ScNi4P2 in P42/mnm was studied in r2SCAN, where its conventional cell volume (Z = 2) equals 168.3 Å³.
Within MACE-MPA-0 (machine-learned potential), CaTaNi4Pd2 in P-4m2 is found to have a conventional cell volume of 116.1 Å³ and a number of atoms in the cell of 8.
Bi₂Te (bismuth telluride) in P-3m1 was studied in r2SCAN+rVV10, where its conventional cell volume equals 314.9 Å³, its number of formula units Z equals 3 and its volume per atom equals 34.99 Å³.
Within r2SCAN, Ba2Si in P-62m is found to have a conventional cell volume of 344.1 Å³ and a number of atoms in the cell of 9.
CaO (calcium oxide) was studied in r2SCANh, where its conventional cell volume (Z = 4) equals 109.8 Å³ and its volume per atom equals 13.73 Å³.
Within r2SCAN, Ni₈Ge₃O₁₂(AsO₄) in Pm is found to have a conventional cell volume of 280.8 Å³, a number of formula units Z of 1 and a volume per atom of 10.03 Å³.
Within rev-vdW-DF2, NbWMoReS8 in Pmm2 is found to have a conventional cell volume of 213.9 Å³ and a number of atoms in the cell of 12.
KTlZn2As2 in P-3m1 was studied in r2SCAN-L, where its conventional cell volume equals 155.6 Å³ and its number of atoms in the cell equals 6.
Na₆ZnCd₂ intermetallic in C2/m was studied in PET-MAD-S 1.6 (machine-learned potential), where its conventional cell volume equals 513.2 Å³ and its number of formula units Z equals 2.
TiWO5 in P21 was studied in PBEsol, where its conventional cell volume (Z = 2) equals 163.2 Å³.
Sr₃MgO₄ (strontium magnesium oxide) in Pm-3m was studied in PBEsol, where its conventional cell volume equals 123.3 Å³ and its number of formula units Z equals 1.
Ni4Cu2GeSi in P4/mmm was studied in r2SCAN, where its conventional cell volume equals 88.56 Å³, its number of atoms in the cell equals 8 and its volume per atom equals 11.07 Å³.
Within HSE06+D3, HCl (hydrogen chloride) in Pnma (remark: doubtful: two programs disagree under rev-vdW-DF2) is found to have a conventional cell volume (8 atoms) of 165.9 Å³.
Within r2SCAN, Cu₂GeTeS₂ in Imm2 is found to have a conventional cell volume of 250.7 Å³ and a number of formula units Z of 2.
Within SG4, Al₂AsN in Cm is found to have a conventional cell volume of 367.4 Å³, a number of formula units Z of 6 and a volume per atom of 15.31 Å³.
Ga₂Al₂P₃As in P3m1 was studied in LDA, where its conventional cell volume equals 163.9 Å³ and its number of atoms in the cell equals 8.
beta-pyrochlore CsW₂O₆ was studied in PBE, where its conventional cell volume (Z = 8) equals 1139 Å³.
Within r2SCAN, CrRh₄CuAl₂ intermetallic in P4/mmm is found to have a conventional cell volume (Z = 1) of 105.4 Å³.
Within LDA, CuAgHgSiTe₄ in I-4 is found to have a conventional cell volume of 456.5 Å³ and a number of atoms in the cell of 16.
Within r2SCAN, LaAu₂AgZn₂ intermetallic in P-3m1 is found to have a conventional cell volume (Z = 1) of 120.7 Å³.
Within PBE, Si₅C₃Ge₂ in R3m is found to have a conventional cell volume (hexagonal axes, 30 atoms) of 453.0 Å³.
BaB₆ (barium hexaboride) in Pm-3m was studied in PBEsol, where its conventional cell volume equals 76.62 Å³, its number of atoms in the cell equals 7 and its volume per atom equals 10.95 Å³.
Within PBEsol, Ag3VO4 in P-43m is found to have a conventional cell volume (8 atoms) of 118.0 Å³.
TiNb2N3 in P-6m2 was studied in PBE, where its conventional cell volume equals 63.74 Å³ and its number of formula units Z equals 1.